First-principles data

Y<sub>3</sub>Bi<sub>5</sub>O<sub>12</sub> (I-43m, No. 217) by r2SCAN meta-GGA (remark: signs depend on the cell's orientation) → r<sub>41</sub>^el -0.65 pm/V
triclinic silver manganese fluoride AgMnF6 (P-1) by r2SCAN+U → elastic constant C<sub>11</sub> 70.7 GPa, elastic constant C<sub>12</sub> 9.4 GPa, elastic constant C<sub>13</sub> 32.4 GPa, elastic constant C<sub>22</sub> 48.8 GPa, elastic constant C<sub>23</sub> 25.9 GPa, elastic constant C<sub>33</sub> 74.1 GPa
ordered In<sub>0.75</sub>Ga<sub>0.25</sub>Se (Cm, No. 8), freestanding sheet, thickness of 2 layers by HISS+SOC → theoretical band gap E<sub>g</sub> 2.14 eV
Sc<sub>13</sub>Mg<sub>2</sub> (P-1, No. 2) by r2SCAN meta-GGA → ΔH<sub>f</sub> 0.05 eV/atom